rhombohedral Pd$_3$Pt$_2$Ni$_3$ in R3m
functional: PBEsol+DMFT
Sommerfeld coefficient: 73.584 mJ/(mol K²)

monoclinic Ni$_8$Cu$_3$ in C2/m
functional: PBEsol+DMFT
Sommerfeld coefficient: 142.3 mJ/(mol K²)

trigonal Cr$_2$TaWN$_4$ in P3m1
functional: PBEsol+DMFT
Sommerfeld coefficient: 10.696 mJ/(mol K²)

monoclinic Pd$_3$Ag$_2$Sn in P2/m
functional: PBEsol+DMFT
Sommerfeld coefficient: 2.784 mJ/(mol K²)

trigonal In$_3$Ag$_2$Co$_2$Sb$_3$ in P3m1
functional: PBEsol+DMFT
Sommerfeld coefficient: 15.31 mJ/(mol K²)

hexagonal Pt$_7$Pd$_2$ in P$\bar{6}$2m
functional: PBEsol+DMFT
Sommerfeld coefficient: 41.823 mJ/(mol K²)

cubic Ti$_2$WZn in Fm$\bar{3}$m
functional: PBEsol+DMFT
Sommerfeld coefficient: 10.776 mJ/(mol K²)

tetragonal Y$_4$CdPdAg$_2$ in P4/mmm, 1 + 1 superlattice
functional: PBEsol+DMFT
remark: doubtful: the k-mesh, or the interpolation on it, may be too coarse
Sommerfeld coefficient: 10.592 mJ/(mol K²)

tetragonal La$_2$NiAl$_4$Ge$_2$ in I4/mmm
functional: PBEsol+DMFT
Sommerfeld coefficient: 8.523 mJ/(mol K²)

tetragonal Mg$_4$Ta$_2$Pd$_3$Pt$_3$ in P4/mmm
functional: PBEsol+DMFT
Sommerfeld coefficient: 11.52 mJ/(mol K²)

Pd4Ag3 in I4/mmm
functional: PBEsol+DMFT
Sommerfeld coefficient: 8.232 mJ/(mol K²)

trigonal LaScNi$_2$Sn$_2$ in P$\bar{3}$m1
functional: PBEsol+DMFT
Sommerfeld coefficient: 7.572 mJ/(mol K²)

tetragonal Hf$_4$Cr in I4/m
functional: PBEsol+DMFT
Sommerfeld coefficient: 17.770 mJ/(mol K²)

tetragonal Hf$_4$VN$_4$ in I4/m, (100) facet, 6.9 Å film
functional: PBEsol+DMFT
Sommerfeld coefficient: 18.648 mJ/(mol K²)

monoclinic Cu$_2$TiTe$_3$ in P2$_1$/m
functional: PBEsol+DMFT
remark: doubtful: the k-mesh, or the interpolation on it, may be too coarse
Sommerfeld coefficient: 2.418 mJ/(mol K²)

tetragonal Ta$_2$MoC$_2$Si in I4mm
functional: PBEsol+DMFT
Sommerfeld coefficient: 7.182 mJ/(mol K²)

NiRu4 in I4/mmm
functional: PBEsol+DMFT
Sommerfeld coefficient: 21.960 mJ/(mol K²)

trigonal La$_2$Pd$_6$In in P$\bar{3}$m1
functional: PBEsol+DMFT
Sommerfeld coefficient: 6.273 mJ/(mol K²)

MgTaCo4Ga2 in P4/mmm, +2.25% uniaxial strain along [110]
functional: PBEsol+DMFT
Sommerfeld coefficient: 25.288 mJ/(mol K²)

tetragonal RhCu$_2$Ga in P4/mmm, +1% uniaxial strain along [110]
functional: PBEsol+DMFT
Sommerfeld coefficient: 2.160 mJ/(mol K²)

TiCo2As2 in P-3m1, +1.5% uniaxial strain along [1-100], other dimensions held
functional: PBEsol+DMFT
Sommerfeld coefficient: 14.735 mJ/(mol K²)

trigonal CoAu$_3$Al$_4$ in P$\bar{3}$m1, on the lattice of CoAu3Sn4
functional: PBEsol+DMFT
Sommerfeld coefficient: 13.240 mJ/(mol K²)

TiAl3-type VPt$_3$, +0.75% biaxial strain in the (100) plane
functional: PBEsol+DMFT
Sommerfeld coefficient: 17.648 mJ/(mol K²)

rhombohedral Ta$_2$Mo$_3$Ni in R$\bar{3}$m
functional: PBEsol+DMFT
Sommerfeld coefficient: 21.690 mJ/(mol K²)